[r²SCAN with spin–orbit coupling] BaGeTeO6 [P312], holes: thermoelectric power at 600 K and a carrier density of 1e+18 cm⁻³ = 841 μV K⁻¹, thermoelectric power at 600 K and a carrier density of 1e+19 cm⁻³ = 642 μV K⁻¹, thermoelectric power at 600 K and a carrier density of 1e+20 cm⁻³ = 444 μV K⁻¹, thermoelectric power at 600 K and a carrier density of 1e+21 cm⁻³ = 245 μV K⁻¹
[r²SCAN with spin–orbit coupling] cubic Ba3 In2 O11 Zn5 [F4̄3m, no. 216], holes (remark: The holes are so heavy that they may hop rather than move in bands, which the calculation assumes): thermoelectric power at 600 K and a carrier density of 1e+18 cm⁻³ = 805 μV K⁻¹, thermoelectric power at 600 K and a carrier density of 1e+19 cm⁻³ = 607 μV K⁻¹, thermoelectric power at 600 K and a carrier density of 1e+20 cm⁻³ = 408 μV K⁻¹, thermoelectric power at 600 K and a carrier density of 1e+21 cm⁻³ = 208 μV K⁻¹
[r²SCAN with spin–orbit coupling] monoclinic Mg3 S2 Se1 [Cc, no. 9], conduction electrons: thermoelectric power at 600 K and a carrier density of 1e+18 cm⁻³ = -416 μV K⁻¹, thermoelectric power at 600 K and a carrier density of 1e+19 cm⁻³ = -227 μV K⁻¹, thermoelectric power at 600 K and a carrier density of 1e+20 cm⁻³ = -110 μV K⁻¹
[r²SCAN with spin–orbit coupling] IOF3 [P212121], electrons: thermoelectric power at 600 K and a carrier density of 1e+18 cm⁻³ = -571 μV K⁻¹, thermoelectric power at 600 K and a carrier density of 1e+19 cm⁻³ = -374 μV K⁻¹, thermoelectric power at 600 K and a carrier density of 1e+20 cm⁻³ = -188 μV K⁻¹